DFT results

SiO2(01-11) [P3_221]/Ca2SiO4(100) [Pnma] stack / r²SCAN+rVV10 / shortest distance across 1.64 Å
Zn(0001) [P6_3/mmc]/Na2Se(111) [Fm-3m] stack, coincidence cell 2 / r²SCAN+rVV10 / shortest distance across 2.81 Å / interface dipole 2.12 eV
Sr2Nb5O9(001) [P4/mmm]/Si(100) [Fd-3m] stack / r²SCAN+rVV10 / shortest distance across 3.20 Å / interface dipole -3.43 eV
Fe3Si(100) [Fm-3m]/ThOTe(001) [P4/nmm] stack / r²SCAN+rVV10 / shortest distance across 2.61 Å / interface dipole -0.74 eV
NbB(010) [Cmcm]/Ba2ZrO4(001) [I4/mmm] stack, coincidence cell 2 / r²SCAN+rVV10 / shortest distance across 2.07 Å / interface dipole 3.28 eV
P63/mmc Be(10-10) on I-42d CuBS2(110) / r²SCAN+rVV10 / shortest distance across 2.07 Å / interface dipole 0.137 eV
P63/mmc Ti(0001) on P21/c Ba2TiO4(10-1) / r²SCAN+rVV10 / shortest distance across 1.98 Å / interface dipole 3.05 eV
PtIn2(110) [Fm-3m]/HfS2(0001) [P-3m1] stack / r²SCAN+rVV10 / shortest distance across 2.43 Å / interface dipole -0.70 eV